Computed values

Q: What does r2SCAN give for Au$_2$CaO$_6$ in P4$_2$/mnm?
A: The cell volume V (18 atoms) is 222.5 Å³.

Q: What does r2SCAN give for L10 PtFe?
A: The cell volume V is 27.82 Å³ and the number of formula units Z is 1.

Task: estimate the PET-OMat-S (machine-learned potential) result for Zn2SSe in R3m.
Answer: volume of the unit cell (hexagonal axes) 262.6 Å³ and number of atoms in the cell 12

Q: What does PBE give for Co$_3$FeB in Cmcm?
A: The volume of the conventional unit cell is 197.6 Å³, the number of formula units Z is 4 and the volume per atom is 9.880 Å³.